DFT results

compound; symmetry; theory; result
trigonal Ni3Ag2Cu; P3m1, no. 156; DFT (PBE); "unit cell volume (12 atoms) 162.3 Å³; volume per atom 13.53 Å³"
cubic W; Im-3m, no. 229; HSEsol; "cell volume V 31.14 Å³; number of atoms in the cell 2; volume per atom 15.57 Å³"
monoclinic SrCa4CdSe6; C2/m, no. 12; rev-vdW-DF2; conventional cell volume (Z = 2) 638.1 Å³
cubic Mo; Im-3m, no. 229; PW91; "conventional cell volume 31.55 Å³; number of atoms in the cell 2"
orthorhombic PaU2O8; Pmma, no. 51; r2SCAN meta-GGA; "unit cell volume 341.0 Å³; number of atoms in the cell 22"
orthorhombic CsMoF6; Immm, no. 71; r2SCAN+U; "unit cell volume 471.7 Å³; number of formula units Z 2; volume per atom 29.48 Å³"
monoclinic BaSr2Mg2As4; C2/m, no. 12; r2SCAN meta-GGA; "volume of the conventional unit cell 499.2 Å³; number of formula units Z 2; volume per atom 27.73 Å³"
monoclinic K3OBr; C2/m, no. 12; r2SCAN meta-GGA; unit cell volume (Z = 4) 599.2 Å³
hexagonal Zr2CuAs2; P63/mmc, no. 194; DFT (PBEsol); "cell volume V 174.8 Å³; number of formula units Z 2"
monoclinic HfCl4; P2/c, no. 13; PBE+D3(BJ); "unit cell volume 272.8 Å³; number of atoms in the cell 10"
orthorhombic YPdSn; Pnma, no. 62; r2SCAN meta-GGA; "unit-cell volume 264.7 Å³; number of formula units Z 4"
rhombohedral LiZn4As3; R-3m, no. 166; DFT (PBE); "conventional cell volume (hexagonal axes, Z = 3) 469.2 Å³; volume per atom 19.55 Å³"